CaAg6Sn2 in P4/mmm / SCAN+rVV10 / cell volume: 187.7 Å³ / number of formula units Z: 1
L12 TaCo3 / PBE / cell volume (4 atoms): 48.27 Å³ / volume per atom: 12.07 Å³
KRbCdZn2Se4 in Cm / PBEsol / unit cell volume: 467.1 Å³ / number of formula units Z: 2
NbAuZn2 in Cmmm / HSE06 / unit cell volume (Z = 2): 127.9 Å³
SrCaF4 in Imma / PET-MAD-S 1.6 (machine-learned potential) / unit cell volume (48 atoms): 713.0 Å³ / volume per atom: 14.85 Å³
Y3Ru4Si12 in Cmce / r2SCAN / cell volume V (Z = 4): 1214 Å³
Al2B3N4P in Cm / PBEsol / volume of the conventional unit cell: 174.8 Å³ / number of formula units Z: 2
LaLu4AgS8 in R3m / LC-ωPBE / unit cell volume (hexagonal axes): 1066 Å³ / number of formula units Z: 3 / volume per atom: 25.37 Å³
Hf4NbN5 in I4/mmm / LDA / unit cell volume: 219.6 Å³ / number of atoms in the cell: 20
LuIn2S4 in Imma / r2SCAN / cell volume (28 atoms): 686.7 Å³
Cd3HgS2Se2 in Pmm2 / BLYP / unit cell volume (8 atoms): 239.8 Å³
Ba3SnS4 in P4/mmm / r2SCAN / unit cell volume (Z = 1): 249.6 Å³